Computed values

Q: What does r²SCAN give for BaLa2Ni9 (R-3m)?
A: The formation energy is -0.1 eV per atom.

Task: estimate the MS-B86bl result for tetragonal K2Cs2OCl2 (I4/mmm).
Answer: formation energy -1.5 eV per atom

Q: What does r²SCAN+rVV10 give for orthorhombic scandium(III) telluride (Pnma)?
A: The formation energy is -1.4 eV per atom.

Q: What does PET-OMat-S (machine-learned potential) give for rhombohedral Ga7N5P2 (R3m)?
A: The formation energy is -0.3 eV per atom.

Task: estimate the r²SCAN result for ScIrO4 (I41md).
Answer: formation energy -2.0 eV per atom

Task: estimate the vdW-DF3-opt2 result for TmZn (Pm-3m).
Answer: formation energy -0.4 eV per atom

Task: estimate the r²SCAN result for orthorhombic La6Si7Br3 (Pmmn).
Answer: formation energy -1.2 eV per atom

Task: estimate the r²SCAN result for LaPdSn4 (Cmcm).
Answer: formation energy -0.5 eV per atom

Task: estimate the r²SCAN+rVV10 result for Np3O8F2 (P-1).
Answer: formation energy -3.0 eV per atom

Q: What does r²SCAN+rVV10 give for triclinic C30H30HgN4 (P-1)?
A: The formation energy is 0.0 eV per atom.

Q: What does r²SCAN give for hexagonal Sn3Tb5Li (P6_3/mcm)?
A: The formation energy is -0.7 eV per atom.

Q: What does r²SCAN give for orthorhombic CuIrMg (Imma)?
A: The formation energy is -0.2 eV per atom.

Task: estimate the optB88-vdW result for monoclinic Au5V (P2/m) (remark: doubtful: it includes the strain energy of another functional's geometry).
Answer: formation energy 0.0 eV per atom

Task: estimate the r²SCAN result for tetragonal BiIrCa2N (P4/mmm).
Answer: formation energy -0.7 eV per atom

Q: What does HSE06 give for tetragonal SnCdAgCuS4 (I-4)?
A: The formation energy is -0.5 eV per atom.

Task: estimate the r²SCAN+rVV10 result for Cs3GaSe3 (P21/c).
Answer: formation energy -1.3 eV per atom

Task: estimate the r²SCAN result for monoclinic Ru2Si (Cm).
Answer: formation energy -0.3 eV per atom

Task: estimate the r²SCAN+rVV10 result for orthorhombic MgTmLiS3 (Imm2).
Answer: formation energy -2.0 eV per atom

Task: estimate the SOGGA result for cubic MnCrVGe (F-43m) (remark: doubtful).
Answer: formation energy -0.3 eV per atom

Q: What does r²SCAN give for Zr2Ta2Mn3 (P3m1)?
A: The formation energy is 0.0 eV per atom.

Task: estimate the r²SCAN+rVV10 result for orthorhombic HgLiRb2Cl5 (Cmc2_1).
Answer: formation energy -1.8 eV per atom

Q: What does r²SCAN+rVV10 give for monoclinic BeCs2GeTe4 (C2/c)?
A: The formation energy is -0.7 eV per atom.

Q: What does r²SCAN give for orthorhombic erbium manganite (Pnma)?
A: The formation energy is -3.1 eV per atom.

Task: estimate the r²SCAN result for trigonal WTa6Ti2 (P-3m1).
Answer: formation energy 0.0 eV per atom